First-principles data

Calculations on SnTi2 [P63/mmc, No. 194] with DFT-r2SCAN yield an isochoric molar heat capacity at 50 K of 16.5 J/(mol K), an isochoric molar heat capacity at 100 K of 43.2 J/(mol K), an isochoric molar heat capacity at 200 K of 63.9 J/(mol K), an isochoric molar heat capacity at 298 K of 69.6 J/(mol K), an isochoric molar heat capacity at 600 K of 73.5 J/(mol K) and an isochoric molar heat capacity at 1000 K of 74.4 J/(mol K). With r2SCAN+rVV10, we obtain for Zr5Te6 [P-3m1, No. 164] an energy above the convex hull of 21 meV atom⁻¹, an atomisation energy per atom of 5.14 eV per atom, a DOS at EF of 0.48 per eV per atom, a bare electronic specific heat coefficient γ of 12.5 mJ/(mol K²), a D_calc of 7.14 g/cc and a ΔHf (incl. SOC) of -1.048 eV per atom. With r2SCAN+rVV10, harmonic, we obtain for CuGdLiTe4 [Pmm2, No. 25] an upper-to-lower edge frequency ratio of the lowest phonon band gap (r2SCAN, 1 if no gap) of 1.07, a zero-point energy EZP from r2SCAN phonons of 23.7 meV atom⁻¹, a DFT (r2SCAN) vibrational entropy at T = 298 K of 308.0 J/(mol K) and a CV per unit volume at 298 K (r²SCAN, harmonic) of 1.455 MJ/(m³·K). With DFT-r2SCAN, we obtain for Fe19Ge12 [C2, No. 5] an energy above the convex hull of 64 meV atom⁻¹, an atomisation energy per atom of 4.36 eV per atom, a DOS at EF of 0.51 per eV per atom, a bare electronic specific heat coefficient γ of 37.5 mJ/(mol K²) and a D_calc of 7.78 g/cc. With DFT-r2SCAN, we obtain for MnPt2Si [Cmcm, No. 63] an energy above the convex hull of 2 meV atom⁻¹, an atomisation energy per atom of 5.54 eV per atom, a DOS at EF of 0.23 per eV per atom, a bare electronic specific heat coefficient γ of 2.12 mJ/(mol K²), a D_calc of 13.17 g/cc and a ΔHf (incl. SOC) of -0.701 eV per atom. With r2SCAN+rVV10, we obtain for a-Ti–Nb–O (22.9 at.% Ti, 8.9 at.% Nb and 68.2 at.% O) (remark: a learned potential made the glass) a vibrational entropy S_vib at 300 K of 2.14 k_B per atom and a zero-point energy per atom of 73.9 meV atom⁻¹. Calculations on MoCo5 [Cmmm] with PBEsol+DMFT yield an electronic specific heat coefficient Cel/T of 39.078 mJ/(mol K²). Calculations on VTaC2 [Pmmn, No. 59] with PBEsol+DMFT yield an electronic specific heat coefficient Cel/T of 5.184 mJ/(mol K²). Calculations on Sc6Ni18Ge11 [Immm] with r2SCAN, quasi-harmonic to first order, at constant pressure, with the electrons' part, if any yield a heat capacity at constant pressure at 300 K (r2SCAN) of 844 J/(mol K). Calculations on BeGeN2 [Pna21] with DFT-r2SCAN yield an isochoric molar heat capacity at 50 K of 2.8 J/(mol K), an isochoric molar heat capacity at 100 K of 12.8 J/(mol K), an isochoric molar heat capacity at 200 K of 37.2 J/(mol K), an isochoric molar heat capacity at 298 K of 58.0 J/(mol K), an isochoric molar heat capacity at 600 K of 85.2 J/(mol K) and an isochoric molar heat capacity at 1000 K of 94.0 J/(mol K). Calculations on Pt2VS6 [P-3m1, No. 164] with PBEsol+DMFT yield an electronic specific heat coefficient Cel/T of 37.953 mJ/(mol K²). Measurements on SnPtU (MgAgAs type, F-43m) find a Sommerfeld coefficient of 10.89 mJ/(mol K²). Calculations on SnPtU [P-62m, No. 189] with DFT-r2SCAN yield an energy above the convex hull of 16 meV atom⁻¹, an atomisation energy per atom of 5.55 eV per atom, a DOS at EF of 0.52 per eV per atom, a bare electronic specific heat coefficient γ of 3.72 mJ/(mol K²), a D_calc of 13.49 g/cc and a ΔHf (incl. SOC) of -0.735 eV per atom. Calculations on Ga4SbAs3 [P-43m] with r2SCAN+rVV10 yield a vibrational contribution to the entropy at 50 K of 32.0 J/(mol K), a vibrational contribution to the entropy at 100 K of 93.6 J/(mol K), a vibrational contribution to the entropy at 200 K of 197.6 J/(mol K), a vibrational contribution to the entropy at 298 K of 269.6 J/(mol K), a vibrational contribution to the entropy at 600 K of 404.0 J/(mol K) and a vibrational contribution to the entropy at 1000 K of 504.8 J/(mol K). Calculations on Zr2FePtSb2 [I-42d] with DFT-r2SCAN yield a vibrational contribution to the entropy at 50 K of 16.2 J/(mol K), a vibrational contribution to the entropy at 100 K of 61.2 J/(mol K), a vibrational contribution to the entropy at 200 K of 141.0 J/(mol K), a vibrational contribution to the entropy at 298 K of 195.6 J/(mol K), a vibrational contribution to the entropy at 600 K of 297.0 J/(mol K) and a vibrational contribution to the entropy at 1000 K of 372.6 J/(mol K). With DFT-r2SCAN, we obtain for Al3Fe4B2 [P4/mmm, No. 123] an energy above the convex hull of 41 meV atom⁻¹, an atomisation energy per atom of 4.89 eV per atom, a DOS at EF of 0.30 per eV per atom, a bare electronic specific heat coefficient γ of 6.39 mJ/(mol K²) and a D_calc of 5.98 g/cc. With DFT-r2SCAN, we obtain for Ga4Fe3V9 [Pm, No. 6] an energy above the convex hull of 44 meV atom⁻¹, an atomisation energy per atom of 4.41 eV per atom, a DOS at EF of 0.63 per eV per atom, a bare electronic specific heat coefficient γ of 23.8 mJ/(mol K²) and a D_calc of 7.24 g/cc. With r2SCAN+rVV10, we obtain for indium monobismuthide (InBi) [P63/m, No. 176] an energy above the convex hull of 133 meV atom⁻¹, an atomisation energy per atom of 2.50 eV per atom, a DOS at EF of 0.52 per eV per atom, a bare electronic specific heat coefficient γ of 2.46 mJ/(mol K²), a D_calc of 8.54 g/cc and a ΔHf (incl. SOC) of 0.088 eV per atom. Calculations on Zn4Ni5Cr [P4/mmm, No. 123] with DFT-r2SCAN yield an energy above the convex hull of 10 meV atom⁻¹, an atomisation energy per atom of 3.46 eV per atom, a DOS at EF of 0.47 per eV per atom, a bare electronic specific heat coefficient γ of 11.0 mJ/(mol K²) and a D_calc of 8.68 g/cc. Calculations on PdBaAs [P-6m2] with DFT-PBEsol yield a frequency of the lowest Γ-point optical mode (negative values denote imaginary frequencies) of 83.66 cm-1, an average linear CTE at 300 K of 11.28 ppm/K, an α⊥c(300 K) of 7.994 ppm/K, a linear thermal expansion coefficient parallel to the c axis at 300 K of 17.84 ppm/K, a mode-averaged Grüneisen parameter at T = 300 K of 1.373 and a CP(T = 300 K) of 75.03 J/(mol K). With DFT-r2SCAN, we obtain for In3ZnCa3Ge2 [P-62m, No. 189] an energy above the convex hull of 36 meV atom⁻¹, an atomisation energy per atom of 3.08 eV per atom, a DOS at EF of 0.31 per eV per atom, a bare electronic specific heat coefficient γ of 6.66 mJ/(mol K²) and a D_calc of 5.28 g/cc. Calculations on Rh5Os4 [I4/mmm, No. 139] with PBEsol+DMFT yield an electronic specific heat coefficient Cel/T of 21.096 mJ/(mol K²). With DFT-r2SCAN, we obtain for AlYSc2O6 [R-3, No. 148] a frequency of the lowest Γ-point optical mode (negative values denote imaginary frequencies) of 153.1 cm-1, an average linear CTE at 300 K of 5.350 ppm/K, a mode-averaged Grüneisen parameter at T = 300 K of 0.946, a CP(T = 300 K) of 188.2 J/(mol K) and a standard entropy at 298.15 K of 159.2 J/(mol K). With DFT-r2SCAN, we obtain for BiRhSc4 [P21/m, No. 11] an energy above the convex hull of 77 meV atom⁻¹, an atomisation energy per atom of 4.60 eV per atom, a DOS at EF of 0.65 per eV per atom, a bare electronic specific heat coefficient γ of 9.24 mJ/(mol K²), a D_calc of 6.10 g/cc and a ΔHf (incl. SOC) of -0.606 eV per atom. Calculations on Ag9In4 with 7 of 36 Ag atoms replaced by Pt and 3 of 16 In atoms by Sb with DFT-r2SCAN (remark: it fails the test of stability) yield a volume change on formation from the elements of -6.87 %, an enthalpy of formation from the elements of -0.144 eV/atom and an energy with respect to the most stable combination of other phases of 0.10 eV/atom.